First-principles data

Calculations on rhombohedral Sc$_3$Pd$_4$Cu (R$\bar{3}$m, no. 166) with DFT (r2SCAN) yield a DOS at the Fermi level of 0.61 per eV per atom.